Computed values

* Nb2TaMo (C2/m, monoclinic): hybrid DFT (HSE06) theoretical band gap 0.00 eV
* Ca2Sc2Pb2O (I4/mmm): DFT (r2SCAN) formation energy -1.48 eV per atom